Formula; Symmetry; System; Theory; Remark; Result
Ga₄Pd₆Y; No. 187; substitutional cadmium impurity at the gallium site (9-fold site), 1 out of 12; r²SCAN; -; substitutional energy 1.43 eV
VYO₃; No. 185; -; r2SCAN+U; -; "electron occupation of the 4d subshell per yttrium atom 1.2; VBM-referenced center of mass of the occupied Y 4d partial DOS -4.27 eV; electron occupation of the 3d subshell per vanadium atom 3.1; VBM-referenced center of mass of the occupied V 3d partial DOS -2.52 eV; electron occupation of the 2p subshell per oxygen atom 5.0; VBM-referenced center of mass of the occupied O 2p partial DOS -3.94 eV"
Zr₅As₂Te₄; No. 166; -; HSE06; -; computed bandgap energy 0.00 eV
WLuO₄; No. 13; biaxially strained by +1.6% in the (010) plane; MACE-MPA-0 (machine-learned potential); without LO-TO splitting; top zone-centre optical mode 690 cm-1